Simulation summary

crystal  symmetry  case  method  lowest optical-branch frequency at the BZ center (negative for an imaginary mode) [cm^-1]
AuCuIn4  P4/mmm  -0.5% biaxial strain in the (110) plane  HSE  65.26